DFT results

Task: estimate the r²SCAN+rVV10 result for zirconium tritelluride (ZrTe₃) [P2₁/m] (temp. 600 K).
Answer: median speed (heat carriers along the worst direction) 1.1 km/s and median lifetime (heat carriers along the worst direction) 29 ps

Q: What does r²SCAN+rVV10 give for CsCuO [Cmcm] (temp. 300 K)?
A: The median speed (heat carriers along the worst direction) is 1.1 km/s and the median lifetime (heat carriers along the worst direction) is 14 ps.

Task: estimate the DFT-r2SCAN result for BiSc₃S₆ [P2₁/m] (temp. 600 K).
Answer: median speed (heat carriers along the best direction) 1.6 km/s and median lifetime (heat carriers along the best direction) 1.0 ps

Task: estimate the r²SCAN+rVV10 result for La2Te4SeS [Amm2] (at 300 K).
Answer: median speed (heat carriers along the worst direction) 1.5 km/s and median lifetime (heat carriers along the worst direction) 39 ps

Q: What does DFT-r2SCAN give for SrCu(SeO₃)₂ [C2/c] (temp. 300 K)?
A: The median speed (heat carriers along the best direction) is 1.7 km/s and the median lifetime (heat carriers along the best direction) is 4.9 ps.

Task: estimate the DFT-r2SCAN result for AgV₂O₆ [P-1] (temp. 600 K).
Answer: median speed (heat carriers along the worst direction) 1.5 km/s and median lifetime (heat carriers along the worst direction) 1.4 ps

Q: What does DFT-r2SCAN give for calcium fluoride phosphate (Ca₅(PO₄)₃F) [P6₃/m] (temp. 300 K)?
A: The median speed (heat carriers) is 3.5 km/s.

Task: estimate the DFT-r2SCAN result for TiPN₃ [Amm2] (temp. 600 K).
Answer: median speed (heat carriers along the best direction) 4.8 km/s and median lifetime (heat carriers along the best direction) 0.99 ps